alpha-titanium (space group P63/mmc, No. 194) by SCAN → volume of the conventional unit cell 34.36 Å³, number of atoms in the cell 2